Computed values

formula; space group; method; result
rhombohedral Cr5Sr5O14; R-3m, #166; r2SCAN+U; "mean Bader charge (Sr) 1.62 e; mean Bader charge (Cr) 1.92 e; mean Bader charge (O) -1.27 e"
tetragonal Ga3AuSr; I4mm, #107; r2SCAN; "mean Bader charge (Sr) 1.41 e; mean Bader charge (Au) -1.23 e; mean Bader charge (Ga) -0.06 e"